1. CaCo2B2N (I4/mmm), (100) surface, 6.9 Å film: r2SCAN surface energy per unit area 2.06 J/m^2
2. K<sub>3</sub>Ta<sub>2</sub>AsS<sub>11</sub> (Cc): HSE06 E<sub>f</sub> -0.93 eV/atom
3. NbSiAs (P4/nmm): r2SCAN phonon cutoff energy 57 meV
4. GeSe(001) contacted by TbMg(110): r2SCAN+rVV10 with HSE06 band edges (remark: this method failed a lab check: a barrier's change between two metals on one substrate; 4f levels left out) barrier height Φ<sub>Bn</sub> 1.32 eV, barrier height Φ<sub>Bp</sub> 0.00711 eV
5. HfTi<sub>4</sub>N (C2/c): PET-MAD-S 1.6 (machine-learned potential) K<sub>0</sub> 127 GPa
6. Mg<sub>4</sub>NF<sub>5</sub> (C2/m): r2SCAN shifted to the HSE06 gap refractive index at 589 nm in a direction 40° from the a axis 1.53, refractive index n along [010] at λ = 589 nm 1.54, RI at 589 nm (24° from the c axis) 1.55
7. YNi<sub>4</sub>As<sub>2</sub> (P4<sub>2</sub>/mnm): r2SCAN phonon-limited resistivity at 300 K along the most conductive direction (r2SCAN) 25.86 micro-ohm cm, resistivity ratio of the least conductive to the most conductive direction at the r2SCAN level 2.26, resistivity due to phonon scattering at 77 K, calculated with Ziman's formula 6.05 micro-ohm cm, temperature coefficient of the phonon-limited resistivity at 300 K in r2SCAN 0.365 % per K, Drude momentum relaxation time at T = 300 K calculated with r²SCAN 15.0 fs, intraband plasma energy at the r2SCAN level 2.82 eV
8. La<sub>2</sub>Ni<sub>2</sub>InAl (Cm): r2SCAN mean Bader atomic volume of lanthanum 23.6 Å3, mean Bader atomic volume of nickel 19.8 Å3, mean Bader atomic volume of indium 27.2 Å3, mean Bader atomic volume of aluminum 17.3 Å3
9. SrLaCuRuO<sub>6</sub> (Pc): r2SCAN (remark: elastically unstable) stiffness matrix element C<sub>44</sub> 74.1 GPa, stiffness matrix element C<sub>55</sub> 72.2 GPa, stiffness matrix element C<sub>66</sub> -32.5 GPa, stiffness matrix element C<sub>15</sub> -10.2 GPa, stiffness matrix element C<sub>25</sub> 5.9 GPa, stiffness matrix element C<sub>35</sub> -0.5 GPa
10. Ca<sub>2</sub>Au<sub>5</sub>Si<sub>3</sub> (Cmc2<sub>1</sub>): r2SCAN mean Bader atomic volume of calcium 12.9 Å3, mean Bader atomic volume of gold 23.8 Å3, mean Bader atomic volume of silicon 15.5 Å3
11. HfNbMo (Imma): r2SCAN mean atomic volume 18.8 Å³/atom
12. BaCa(CO3)2 (P21/m), interstitial H: r2SCAN with HSE06 band edges (+/−) defect level above the top of the valence band 3.29 eV, (+/−) defect level below the bottom of the conduction band 3.43 eV
13. Y<sub>5</sub>InTe<sub>4</sub> (I4/m): r2SCAN+rVV10 Y–In nearest-neighbor distance 2.99 Å, Y–Te nearest-neighbor distance 3.08 Å
14. YMgAg (P-62m): r2SCAN reflectivity for light of wavelength 450 nm 58 %, reflectivity for light of wavelength 550 nm 66 %, reflectivity for light of wavelength 633 nm 66 %, reflectivity for light of wavelength 650 nm 66 %
15. Sb2SiTe4 (R-3m): r2SCAN+rVV10 mean atomic volume 30.3 Å³/atom
16. Sn(NH<sub>2</sub>)<sub>2</sub>F<sub>2</sub> (C2/m): r2SCAN+rVV10 stiffness matrix element C<sub>44</sub> 10.3 GPa, stiffness matrix element C<sub>55</sub> 15.6 GPa, stiffness matrix element C<sub>66</sub> 3.6 GPa, stiffness matrix element C<sub>15</sub> -8.7 GPa, stiffness matrix element C<sub>25</sub> -2.9 GPa, stiffness matrix element C<sub>35</sub> -13.6 GPa
17. ErRh2Si2 (I4/mmm): r2SCAN E<sub>f</sub> -1.20 eV/atom
18. LaTlI (P-3m1), sheet, 1 layer thick: HSEsol surface electron affinity 3.61 eV
19. Ag<sub>2</sub>GaAlO<sub>4</sub> (P-3m1): HSE06 calculated direct band gap 3.79 eV, calculated band gap with SOC 2.41 eV
20. Rb<sub>2</sub>CuAuC<sub>4</sub> (Pmmm): r2SCAN highest phonon frequency at q = 0 for the cell used in the calculation 2037 1/cm, mixing enthalpy with respect to P42/mmc RbCuC<sub>2</sub> and P42/mmc RbAuC<sub>2</sub> -0.225 meV atom⁻¹
21. CdHgSSe (R3m): Stillinger-Weber (force field) K<sub>0</sub> 59 GPa
22. CaCoH<sub>4</sub> (Cmcm): r2SCAN calculated E<sub>g</sub> 0.00 eV
23. SrPd5H8 (P1): HSE06 calculated E<sub>g</sub> 0.00 eV
24. Ca2MgGa2 (C2/m): r2SCAN ω<sub>p</sub> 3.64 eV, root-mean-square Fermi velocity 4.41 ×10⁵ m/s, ρλ 17.7 ×10⁻¹⁶ Ω m², ω<sub>p</sub>,min 3.06 eV, maximum Drude plasma frequency 4.14 eV, resistivity–mean free path product along the best axis 13.5 ×10⁻¹⁶ Ω m²
25. GeI<sub>2</sub>Br<sub>2</sub> (C2/c): r2SCAN+rVV10 E<sub>f</sub> -0.48 eV/atom
26. CdMgSe (Cd fraction 0.257) (F-43m), random alloy: r2SCAN+rVV10 mean atomic volume 26.6 Å³/atom
27. MoN(10-10) with a LaOF(001) overlayer: r2SCAN+rVV10 (remark: an idealized interface; this method failed its lab check) high-frequency (clamped-ion) inverse interface capacitance 1.1 m²/F, interface contribution to EOT (frozen ions) 0.4 Å
28. amorphous Si4O5N2, F on N's site, mean over sites: HSE06 (remark: this method failed its lab check in oxides; a learned potential made the glass; HSE06 spreads holes too much in silica; only 1 of 6 sites gave a value) effective on-site correlation energy U at charge 0 3.16 eV
29. Y<sub>3</sub>CoSn (P2<sub>1</sub>/m): r2SCAN E<sub>f</sub> -0.47 eV/atom
30. V<sub>5</sub>Mn<sub>4</sub>Ga (P4/mmm): r2SCAN mean Bader atomic volume of vanadium 11.8 Å3, mean Bader atomic volume of manganese 15.0 Å3, mean Bader atomic volume of gallium 17.2 Å3
31. SrMg<sub>9</sub>Ga<sub>3</sub> (C2/m): r2SCAN calculated E<sub>g</sub> 0.00 eV
32. Mg<sub>3</sub>BiSb(10-11) surface (P3m1), terminated by Mg over Sb, from the bulk band edges: r2SCAN+rVV10 surface electron affinity 3.22 eV